Calculated properties

Compound	Symmetry	System	Functional	Remark	Result	experiment
melt-quenched amorphous 50.6SiO2–23.5Al2O3–25.9CaO (mol%)	-	-	r2SCAN+rVV10	a learned potential made the glass	lattice vibrational entropy at 300 K 1.83 k_B per atom; ZPVE 91.8 meV atom⁻¹	-
Na2Pd2USe4	C2/m	-	r²SCAN	-	energy above the ground-state hull 76 meV atom⁻¹; cohesive energy E_c 3.94 eV atom⁻¹; DOS at the Fermi level 0.27 per eV per atom; unrenormalized Sommerfeld coefficient γ_0 5.76 mJ/(mol K²); mass density 6.63 g/cc; formation energy with SOC -1.068 eV atom⁻¹	-
ErHg	Pm-3m	-	r²SCAN	4f levels left out	energy above the ground-state hull 0.0 meV atom⁻¹; DOS at the Fermi level 0.61 per eV per atom; unrenormalized Sommerfeld coefficient γ_0 2.86 mJ/(mol K²); mass density 12.51 g/cc; formation energy with SOC -0.612 eV atom⁻¹	-
Ta4SnB3	P63/mmc	-	r²SCAN	-	energy above the ground-state hull 102 meV atom⁻¹; cohesive energy E_c 7.29 eV atom⁻¹; DOS at the Fermi level 0.22 per eV per atom; unrenormalized Sommerfeld coefficient γ_0 4.08 mJ/(mol K²); mass density 12.89 g/cc; formation energy with SOC -0.588 eV atom⁻¹	-
MgZrRh2	Fm-3m	-	r²SCAN	-	energy above the ground-state hull 0.0 meV atom⁻¹; cohesive energy E_c 5.42 eV atom⁻¹; DOS at the Fermi level 0.23 per eV per atom; unrenormalized Sommerfeld coefficient γ_0 2.20 mJ/(mol K²); mass density 8.27 g/cc	-
monoclinic PtLa4PS2	P2/m, #10	-	r2SCAN+rVV10	-	energy above the ground-state hull 86 meV atom⁻¹; cohesive energy E_c 6.04 eV atom⁻¹; DOS at the Fermi level 0.66 per eV per atom; unrenormalized Sommerfeld coefficient γ_0 12.56 mJ/(mol K²); mass density 6.62 g/cc; formation energy with SOC -1.936 eV atom⁻¹	-
tetragonal ordered NiGa0.75Al0.25	P4/mmm, #123	-	r²SCAN	-	energy above the ground-state hull 28 meV atom⁻¹; cohesive energy E_c 4.28 eV atom⁻¹; DOS at the Fermi level 0.40 per eV per atom; unrenormalized Sommerfeld coefficient γ_0 1.90 mJ/(mol K²); mass density 8.24 g/cc	-
tetragonal MgLaCa2	I4/mmm, #139	-	r²SCAN	-	energy above the ground-state hull 18 meV atom⁻¹; cohesive energy E_c 2.50 eV atom⁻¹; DOS at the Fermi level 0.58 per eV per atom; unrenormalized Sommerfeld coefficient γ_0 5.44 mJ/(mol K²); mass density 2.73 g/cc	-
NiPd3Ga2	Ibam	-	r²SCAN	-	energy above the ground-state hull 90 meV atom⁻¹; cohesive energy E_c 4.25 eV atom⁻¹; DOS at the Fermi level 0.44 per eV per atom; unrenormalized Sommerfeld coefficient γ_0 6.18 mJ/(mol K²); mass density 9.99 g/cc	-
monoclinic Bi3AuCo	P2_1/m, #11	(001)-plane biaxial strain: -1%	PBEsol+DMFT	-	Sommerfeld constant 6.655 mJ/(mol K²)	-
orthorhombic CrAlCa2O5	Ima2, #46	-	r2SCAN+U	-	vibrational entropy at 50 K 5.4 J/(mol K); vibrational entropy at 100 K 28.8 J/(mol K); vibrational entropy at 200 K 94.5 J/(mol K); vibrational entropy at 298 K 153.9 J/(mol K); vibrational entropy at 600 K 287.1 J/(mol K); vibrational entropy at 1000 K 395.1 J/(mol K)	-
orthorhombic Zn4PtNiLa2	Amm2, #38	-	r²SCAN	-	energy above the ground-state hull 21 meV atom⁻¹; cohesive energy E_c 3.59 eV atom⁻¹; DOS at the Fermi level 0.42 per eV per atom; unrenormalized Sommerfeld coefficient γ_0 8.00 mJ/(mol K²); mass density 8.50 g/cc; formation energy with SOC -0.574 eV atom⁻¹	-
monoclinic Bi2Ni3Te2	C2/m, #12	-	PBEsol+DMFT	-	Sommerfeld constant 12.117 mJ/(mol K²)	-
cubic ZnIrCoFe	F-43m, #216	-	r²SCAN	-	energy above the ground-state hull 54 meV atom⁻¹; cohesive energy E_c 4.67 eV atom⁻¹; DOS at the Fermi level 0.59 per eV per atom; unrenormalized Sommerfeld coefficient γ_0 5.60 mJ/(mol K²); mass density 12.26 g/cc; formation energy with SOC -0.169 eV atom⁻¹	-
amorphous In11Sn7S82	-	-	r2SCAN+rVV10	a learned potential made the glass	lattice vibrational entropy at 300 K 3.96 k_B per atom; ZPVE 39.4 meV atom⁻¹	-
orthorhombic OsIn2Ba3O9	Immm, #71	-	r²SCAN	-	energy above the ground-state hull 0.0 meV atom⁻¹; cohesive energy E_c 5.21 eV atom⁻¹; DOS at the Fermi level 0.34 per eV per atom; unrenormalized Sommerfeld coefficient γ_0 12.0 mJ/(mol K²); mass density 7.51 g/cc; formation energy with SOC -2.237 eV atom⁻¹	-
tetragonal RhNi2Fe	I4/mmm, #139	-	r²SCAN	-	energy above the ground-state hull 20 meV atom⁻¹; cohesive energy E_c 4.97 eV atom⁻¹; DOS at the Fermi level 0.38 per eV per atom; unrenormalized Sommerfeld coefficient γ_0 3.56 mJ/(mol K²); mass density 9.66 g/cc	-
trigonal Au2CaBaP2	P-3m1, #164	-	r²SCAN	-	energy above the ground-state hull 0.0 meV atom⁻¹; cohesive energy E_c 3.98 eV atom⁻¹; DOS at the Fermi level 0.08 per eV per atom; unrenormalized Sommerfeld coefficient γ_0 1.14 mJ/(mol K²); mass density 7.58 g/cc; formation energy with SOC -1.038 eV atom⁻¹	-
Hf4BN2	Cmcm	-	r²SCAN	-	energy above the ground-state hull 57 meV atom⁻¹; cohesive energy E_c 7.22 eV atom⁻¹; DOS at the Fermi level 0.28 per eV per atom; unrenormalized Sommerfeld coefficient γ_0 4.62 mJ/(mol K²); mass density 13.14 g/cc; formation energy with SOC -1.333 eV atom⁻¹	-
tetragonal TiHf3Zr4Ge4	I-42m, #121	-	PBEsol+DMFT	-	Sommerfeld constant 21.04 mJ/(mol K²)	-
cubic AlSc2Mg	Fm-3m, #225	-	LDA	-	min. optical phonon freq. at Γ (imag. as negative) 216.7 cm-1; average linear CTE at 300 K 12.09 10⁻⁶/K; Grüneisen constant γ at 300 K 1.336; heat capacity C_p at 300 K 94.40 J/(mol K); entropy (298.15 K) 113.32 J/(mol K)	-
monoclinic VCoSe3	P2_1/m, #11	-	PBEsol+DMFT	-	Sommerfeld constant 15.255 mJ/(mol K²)	-
Cs2K2TeO5	P42/mnm	-	r²SCAN	-	vibrational entropy at 50 K 49 J/(mol K); vibrational entropy at 100 K 122 J/(mol K); vibrational entropy at 200 K 232 J/(mol K); vibrational entropy at 298 K 312 J/(mol K); vibrational entropy at 600 K 470 J/(mol K); vibrational entropy at 1000 K 594 J/(mol K)	-
orthorhombic Zn6Pd5Mg	Immm, #71	-	r²SCAN	-	energy above the ground-state hull 32 meV atom⁻¹; cohesive energy E_c 3.10 eV atom⁻¹; DOS at the Fermi level 0.35 per eV per atom; unrenormalized Sommerfeld coefficient γ_0 10.1 mJ/(mol K²); mass density 9.16 g/cc	-
orthorhombic MoW5V6(001) surface	Immm, #71	12.9 Å thin film	PBEsol+DMFT	-	Sommerfeld constant 27.38 mJ/(mol K²)	-
Y2AgZn3Ga4	P-4m2	-	r²SCAN	-	energy above the ground-state hull 42 meV atom⁻¹; cohesive energy E_c 3.15 eV atom⁻¹; DOS at the Fermi level 0.32 per eV per atom; unrenormalized Sommerfeld coefficient γ_0 7.5 mJ/(mol K²); mass density 6.89 g/cc	-
cubic Cu6LuO8	Fm-3m, #225	-	PBEsol+DMFT	-	Sommerfeld constant 128.78 mJ/(mol K²)	-
monoclinic Ti3PbO7	P2_1/m, #11	-	r²SCAN	-	volume V at T = 300 K 12.32 Å³/atom; ρ(300 K) 5.67 g/cc; static-lattice bulk modulus 147 GPa; K(T = 0 K) 143 GPa; K(T = 300 K) 140 GPa; isobaric heat capacity at 300 K 214 J/(mol K)	density 5790 kg/m³ (monoclinic)
Ni4Pd2Pt	Cmmm	-	r²SCAN	-	energy above the ground-state hull 81 meV atom⁻¹; cohesive energy E_c 4.62 eV atom⁻¹; DOS at the Fermi level 0.86 per eV per atom; unrenormalized Sommerfeld coefficient γ_0 14.14 mJ/(mol K²); mass density 11.89 g/cc; formation energy with SOC 0.024 eV atom⁻¹	-
cubic V2MnTe4	Fd-3m, #227	-	r2SCAN+rVV10	-	energy above the ground-state hull 66 meV atom⁻¹; cohesive energy E_c 3.85 eV atom⁻¹; DOS at the Fermi level 0.89 per eV per atom; unrenormalized Sommerfeld coefficient γ_0 14.77 mJ/(mol K²); mass density 5.88 g/cc; formation energy with SOC -0.506 eV atom⁻¹	-
orthorhombic TcZnO3	Pca2_1, #29	-	harmonic phonons (r2SCAN, with PBEsol+U's Born charges)	-	ω_upper/ω_lower of the lowest phonon gap (r2SCAN, 1 if none) 1.03; r2SCAN zero-point vibrational energy 64.9 meV atom⁻¹; vibrational contribution to the entropy at 298 K using the r²SCAN functional 99.0 J/(mol K); harmonic heat capacity at 298 K by r2SCAN 96.5 J/(mol K)	-
orthorhombic VLaSrO4	Cmcm, #63	-	PBEsol+DMFT	-	Sommerfeld constant 53.172 mJ/(mol K²)	-